| crystal | space group | system | functional | remark | result |
|---|---|---|---|---|---|
| Ca<sub>2</sub>ZnMoO<sub>6</sub> | R3 | at 300 kelvin | r2SCAN | - | lattice thermal conductivity κ<sub>L</sub> of an individual 100 nm crystallite along the a axis 2.5 W/m-K; κ<sub>L</sub> along b in a single 100 nm grain 2.5 W/m-K; lattice thermal conductivity along the c axis within a single 100 nm grain 2.2 W/m-K |
| osmium oxytetrafluoride | P2<sub>1</sub>2<sub>1</sub>2<sub>1</sub> | - | r2SCAN+rVV10 | - | electron effective mass m<sub>n</sub>* (density of states) 8.9 m_0; effective DOS N<sub>c</sub> (T = 300 K) 6.6e+20 per cm³; energy difference between the first and second conduction bands 0.00 eV; effective mass of holes 13 m_0; density of states effective mass of holes 9.5 m_0; VB effective density of states at 300 K 7.4e+20 per cm³ |
| CsRbNiI<sub>4</sub> | P2<sub>1</sub>/m | - | r2SCAN+U+rVV10 | - | energy above hull (E<sub>hull</sub>) 18 meV per atom; density 4.38 g/cm³; DFT+SOC formation energy -1.094 eV/atom |
| NaLiGa<sub>2</sub>Te<sub>4</sub>(101) | I-4 | against: water | HSE06, as a correction to r2SCAN+rVV10 | from the mean of two faces 0.6 eV apart | surface ionization energy I from DFT-HSE06 5.71 eV; surface electron affinity χ calculated with HSE06 3.25 eV |
| Y<sub>2</sub>ScN<sub>3</sub> | P-3m1 | S<sub>N</sub>, crystallographic site 2d, x/a = 1/3, y/b = 2/3, z/c = 0.85 | r2SCAN with HSE06 band edges | further charges may be stable | E(1+/0) - E<sub>VBM</sub> 0.99 eV; E<sub>CBM</sub> - E(1+/0) 0.00 eV |
| Ti<sub>2</sub>Nb<sub>4</sub>C<sub>3</sub>Sb<sub>3</sub> | C2/c | - | r2SCAN | - | formation energy from the elements -0.60 eV/atom |
| ZrSeTe | C2/m | +1.6% [100] uniaxial strain | r2SCAN+rVV10 | - | first-shell Se bond distance (max.) 2.690 Å; mean transverse strain ε<sub>trans</sub> -0.295 % |
| amorphous hafnium-oxygen (33.3 at.% Hf and 66.7 at.% O) | - | Vac<sub>O</sub> | HSE06 | this method missed its lab check; a learned potential made the glass | trap level σ over sites (vertical transition +1 → +2, energies from E<sub>v</sub>) 0.53 eV; trap level σ over sites (vertical transition +1 → 0, energies from E<sub>v</sub>) 0.22 eV; trap level σ over sites (vertical transition 0 → +1, energies from E<sub>v</sub>) 0.34 eV; trap level σ over sites (vertical transition -1 → 0, energies from E<sub>v</sub>) 0.28 eV; trap level σ over sites (vertical transition -2 → -1, energies from E<sub>v</sub>) 0.35 eV |
| HAlS2 | Pmn21 | - | evGW0@r2SCAN | doubtful | 589 nm reflectivity 14.07 %; refractive index n (λ = 589 nm) 2.200; 589 nm extinction coefficient 0.000 |
| LaAlGeO5 | C2/c | - | r2SCAN | - | avg. Bader charge (La) 2.21 e; avg. Bader charge (Al) 2.60 e; avg. Bader charge (Ge) 2.43 e; avg. Bader charge (O) -1.45 e |
| copper(II) hexafluorozirconate | P-1 | - | r2SCAN | - | bulk/shear modulus ratio 0.77; longitudinal sound velocity v<sub>L</sub> 3.18 km/s; shear-wave speed c<sub>s</sub> 2.20 km/s; Debye sound velocity v<sub>D</sub> 2.39 km/s; Debye temperature T<sub>D</sub> 293 K; glass limit of κ<sub>lat</sub> 0.72 W/m-K |
| LiCeNi<sub>4</sub> | F-43m | - | r2SCAN | - | imaginary part of the interband dielectric function at 3 eV 16; imaginary part of the interband dielectric function at 5 eV 8.0 |
| Li<sub>12</sub>Mg<sub>5</sub>Zn<sub>4</sub>S<sub>15</sub> | Imm2 | - | r2SCAN | - | incompressibility 56 GPa |
| Fm-3m CdO(100) on Pm-3m SrTiO3(100) | - | - | r2SCAN+rVV10 with HSE06 band edges | - | valence band offset (CdO relative to SrTiO<sub>3</sub>) 0.00128 eV; conduction band offset (CdO relative to SrTiO<sub>3</sub>) -2.46 eV |
| YAu | Cmcm | - | r2SCAN | - | root-mean-square band velocity at E<sub>F</sub> 4.36 10⁵ m/s; plasma frequency for light polarized along a 4.11 eV; plasma energy along the b direction 3.45 eV; plasma frequency ω<sub>p</sub> along c 3.78 eV |
| Ca<sub>2</sub>Mg<sub>3</sub>Ga | R-3m | - | r2SCAN | - | incompressibility 36 GPa |